DFT results

Q: What does r²SCAN give for IrO2 in Pa-3?
A: The cell volume V (12 atoms) is 117.8 Å³.

Q: What does HSE06 give for tetragonal Ba3O7Sn2 in No. 139?
A: The unit cell volume is 368.6 Å³ and the number of atoms in the cell is 24.

Q: What does r²SCAN give for Cs2TlSrBr5 in Ima2?
A: The unit cell volume (36 atoms) is 1692 Å³.

Q: What does r2SCAN+D3(BJ) give for trigonal GeInS3 in No. 162?
A: The volume of the conventional unit cell is 224.6 Å³, the number of formula units Z is 2 and the volume per atom is 22.46 Å³.

Q: What does r²SCAN give for cubic CoGaIrMn in No. 216?
A: The volume of the unit cell (Z = 4) is 210.1 Å³ and the volume per atom is 13.13 Å³.

Q: What does revTPSS give for Ti3VGe4Si4 in Imm2?
A: The unit-cell volume is 346.5 Å³ and the number of formula units Z is 2.

Q: What does GFN1-xTB (tight binding) give for orthorhombic Ag9Au in No. 47?
A: The unit cell volume is 190.2 Å³ and the number of atoms in the cell is 10.

Q: What does vdW-DF3-opt2 give for powellite (CaMoO4)?
A: The cell volume V is 309.1 Å³, the number of formula units Z is 4 and the volume per atom is 12.88 Å³.

Task: estimate the Stillinger-Weber (force field) result for orthorhombic HgS3Te2Zn4 in No. 44.
Answer: conventional cell volume 483.7 Å³, number of formula units Z 2 and volume per atom 24.19 Å³

Q: What does PET-OMat-S (machine-learned potential) give for monoclinic CdO6Si2Zn in No. 8?
A: The volume of the conventional unit cell is 199.0 Å³, the number of atoms in the cell is 20 and the volume per atom is 9.948 Å³.

Q: What does PET-OMat-S (machine-learned potential) give for Ba2SrAu in Pmmn?
A: The unit cell volume (Z = 2) is 390.3 Å³.

Q: What does SevenNet-l3i5 (machine-learned potential) give for orthorhombic Co2Ge2Hf in No. 69?
A: The unit-cell volume is 292.6 Å³, the number of atoms in the cell is 20 and the volume per atom is 14.63 Å³.

Q: What does r²SCAN give for La3CoAl3Si2 in P-62m?
A: The unit cell volume is 194.9 Å³ and the number of formula units Z is 1.

Task: estimate the PBEsol result for VFePtPd in I-4m2 (remark: doubtful).
Answer: cell volume V (Z = 2) 107.4 Å³

Task: estimate the r²SCAN result for ZnPb2SnTe4 in P2/m.
Answer: conventional cell volume 249.6 Å³ and number of atoms in the cell 8

Task: estimate the PBE result for Rb4NiBi2 in C2221.
Answer: cell volume V (Z = 4) 1252 Å³

Q: What does PBEsol give for trigonal CGe2Si2Zr in No. 156?
A: The volume of the conventional unit cell (6 atoms) is 97.79 Å³.

Q: What does r2SCAN+rVV10 give for tetragonal Bi3ClO2SSe in No. 107?
A: The cell volume V is 341.9 Å³ and the number of atoms in the cell is 16.

Q: What does r²SCAN give for Fe8Co16Sn7B in Fm-3m?
A: The cell volume (128 atoms) is 1633 Å³.

Task: estimate the SevenNet-l3i5 (machine-learned potential) result for monoclinic AlB2In2P5 in No. 8.
Answer: cell volume V (Z = 2) 348.8 Å³

Q: What does PET-OMAD-S (machine-learned potential) give for Cr2WMoN4 in P3m1?
A: The unit cell volume is 142.8 Å³, the number of atoms in the cell is 16 and the volume per atom is 8.927 Å³.

Q: What does r²SCAN give for monoclinic InKO6Si2 in No. 15?
A: The cell volume V is 493.2 Å³ and the number of atoms in the cell is 40.

Q: What does PBEsol give for orthorhombic Cr3Ge2V3 in No. 25?
A: The unit cell volume is 97.76 Å³ and the number of formula units Z is 1.

Task: estimate the r²SCAN result for HfTi4Ni15 in P4/m.
Answer: conventional cell volume 232.8 Å³ and number of formula units Z 1